Calculated properties

formula  symmetry  case  functional  remark  energy relative to the Cm order [meV/atom]
BaSrY2O5  P-1  P-1 order with 100% unlike pairs  TM  doubtful: it includes the strain energy of another functional's geometry  -3.903